1. C18H22N4O6 (P-1): r2SCAN+rVV10 mean electron mass 2.80 electron masses
2. InGa3P3As (P3m1): HISS lowest optical phonon at the zone centre (negative if imaginary) 57.61 cm⁻¹
3. Zr2RuGe2 (C2/m): r2SCAN volume 17.8 Å³ per atom
4. RbAg2TaBr8 (P-1): r2SCAN+rVV10 energy above hull 81 meV/atom, cohesive energy 3.23 eV/atom, density 4.86 g/cm³, formation energy with spin-orbit coupling -0.950 eV/atom
5. Mo2CuAl (P4/mmm): EAM (force field) lowest optical phonon at the zone centre (negative if imaginary) 117.5 cm⁻¹
6. Cs2TlMgCl5 (Immm): r2SCAN+rVV10 field gradient Vzz (Mg) 0.041 ×10²¹ V/m², field gradient's asymmetry (Mg) 0.45, quadrupole coupling size (Mg) 0.195 MHz, highest NQR line (Mg) 0.057 MHz
7. Si0.79Al0.21O1.9 glass: r2SCAN+rVV10 (remark: a learned potential made the glass) electronic dielectric constant 2.21, static dielectric constant 4.27
8. ScB12/AlGaN2(0001) Schottky contact: r2SCAN with HSE06 band edges (remark: this method failed its lab check) electron barrier 0.92 eV, hole barrier 3.26 eV
9. ScNiAl2 (P4/mmm): LDA volume 14.8 Å³ per atom
10. NaAgSnI4 (Imma): r2SCAN+rVV10 band centre from the valence band top (filled shells, I 5p) -2.05 eV
11. Ca8RhIn2 (C2/m): r2SCAN states at the Fermi level 0.82 per eV per atom
12. Gd11Y5O24 (C2): r2SCAN net moment 0.17 μB per atom
13. Cd2SnGeP4 (I-4), p-type transport: r2SCAN + spin-orbit coupling (remark: The undoped crystal's own electrons and holes change the coefficient by 10 μV/K or more up to 10¹⁸ per cm³ at 900 K, and the second set's often at heavier doping and lower temperature too. Those values hang on the gap, and on giving electrons and holes the same relaxation time. r2SCAN usually makes a gap too narrow. HSE06 gives these bands a gap of 1.44 eV) Seebeck coefficient at 600 K (doping 1e+18 per cm³) 605 μV/K, Seebeck coefficient at 600 K (doping 1e+19 per cm³) 409 μV/K, Seebeck coefficient at 600 K (doping 1e+20 per cm³) 231 μV/K, Seebeck coefficient at 600 K (doping 1e+21 per cm³) 95 μV/K
14. Rb2CaNpO4 (P2/m): r2SCAN+U mean Bader basin volume (Rb) 23.6 Å³, mean Bader basin volume (Ca) 12.2 Å³, mean Bader basin volume (Np) 17.1 Å³, mean Bader basin volume (O) 16.1 Å³
15. Ta3C2 (P4/mbm): PBEsol density of states within about 0.4 eV of the Fermi level 0.407 states/eV per atom, shear modulus (Hill average) 157.2 GPa, Young's modulus (Hill average) 402.4 GPa, elastic constant C11 509.0 GPa, elastic constant C12 220.1 GPa, elastic constant C13 196.7 GPa
16. MoSb2Se (P21/c): HSE06 calculated band gap 0.00 eV
17. A15 Zr3Hg: r2SCAN electrons per atom (filled shells, Zr 4d) 3.2, band centre from the Fermi level (filled shells, Zr 4d) -1.23 eV, electrons per atom (filled shells, Hg 5d) 9.8, band centre from the Fermi level (filled shells, Hg 5d) -7.65 eV
18. Ag2CoGe2Te5 (R-3m): r2SCAN+rVV10 energy of formation 0.00 eV per atom
19. SrB6 (Pm-3m), -0.75% [110] uniaxial strain: PET-OMat-S (machine-learned potential) lowest optical phonon at the zone centre (negative if imaginary) 164.2 cm⁻¹
20. HfZrFe (C2/m): r2SCAN mean spins with what they induce (Fe) 0.90 μB
21. C5H6O3 (P212121): r2SCAN+rVV10 electron density of states mass 8.8 m_e, effective density of conduction states at 300 K 6.5e+20 per cm³, distance to the next conduction band 0.00 eV, hole mass 16 m_e, hole density of states mass 14 m_e, effective density of valence states at 300 K 1.4e+21 per cm³
22. inverse perovskite Dy3InN: r2SCAN (remark: without LO-TO splitting) top optical phonon 406 cm⁻¹
23. Pb3TeO4I2 (Amm2), (010) face, slab thickness = 8.6 Å: HSE06 calculated band gap 1.98 eV
24. Sr2YAgSe4 (P2/m): r2SCAN+rVV10 energy above hull 77 meV/atom, cohesive energy 4.62 eV/atom, density 5.31 g/cm³